Simulation summary

cubic BeCd3Se4 (P-43m) by HSE06 → calculated band gap 2.07 eV